crystal, symmetry, case, functional, remark, result, experiment
H2N-Si(NH)-O-Si-H dimer configuration at ε = −1%, -, -, "VASP (PBE, half hole)", -, N 1s shift 0.46 eV; Si 2p shift of the left atom 1.75 eV; Si 2p shift of the right atom 1.31 eV, -
L12 Pd3Pt, -, -, DFT-PBEsol, "doubtful: the average over energy may be far from the value at the Fermi level itself, and can even change the other way", density of states within about 0.4 eV of the Fermi level 1.573 states/eV per atom, -
Li1 Mn1 N1, P42/mmc, -, DFT-r2SCAN, -, magnetic moment 0.00 μB/atom, -
Bi2O3, P-421c, -, r2SCAN+rVV10, -, static dielectric constant 35.6, "Bi2O3 (P21/c): static permittivity 18.2 (298 K, at 2 MHz)"
KNa2Sb, Fm-3m, -, DFT (LDA), -, volume 26.6 Å³/atom, -
Ag4 Ca1 Mg1, Cmmm, -, DFT-r2SCAN, -, density 6.55 g/cm³; energy above competing phases 23 meV/atom; cohesive energy 2.75 eV/atom; states at Fermi level 0.37 per eV per atom, -
lanthanum oxyselenide (La2O2Se), P-3m1, +0.75% axial strain in the [0001] direction, HSE06@PBE, -, theoretical smallest direct gap 3.909 eV, -
Y(OH)3·H2O, Pmn21, -, r2SCAN+rVV10, -, volume 7.7 Å³/atom, -
V2RuRh, Pmmm, -, DFT-r2SCAN, -, volume 13.5 Å³/atom, -
N1 Ni3 Zn1, Pm-3m, -, MACE-MPA-0 (machine-learned potential), -, volume 10.7 Å³/atom, -
A15 V3Sn, Pm-3n, -, DFT-PBEsol, doubtful, shear modulus (Hill average) 11.43 GPa; Young's modulus (Hill average) 33.59 GPa; Poisson's ratio (Hill average) 0.469, -
Cu3Au-type PdCu3, -, -, PET-OMAD-S (machine-learned potential), -, shear modulus (Hill average) 55.69 GPa; Young's modulus (Hill average) 150.2 GPa; elastic constant C11 203.0 GPa; elastic constant C12 145.9 GPa; elastic constant C44 86.85 GPa; highest zone-centre vibration of the computed cell 257.7 cm⁻¹, -
Mn1 Pt3 Si1, P4/nmm, -, DFT-PBE, -, largest atomic moment 3.68 μB; magnetisation 0.00 T; size of the spin polarisation at Fermi level 0.0 %; lead of parallel spins over the best other order -233 meV per magnetic atom, -
B1 Ga1 P2, P-4m2, -, DFT-PBEsol, -, shear modulus (Hill average) 83.97 GPa; Young's modulus (Hill average) 203.3 GPa; elastic constant C11 234.2 GPa; elastic constant C12 34.64 GPa; elastic constant C13 72.45 GPa, -
Fe1 Li1 Mg1 O8 V2, Cm, element: Li, r2SCAN+U, -, energy above rivals once emptied of Li 85 meV per atom, -
Ge1 O4 S1, Pnma, -, DFT-HSE06, -, "electronic permittivity 2.63; lowest optical vibration at Γ -55 cm⁻¹; highest vibration at Γ, with the longitudinal shift 1311 cm⁻¹", -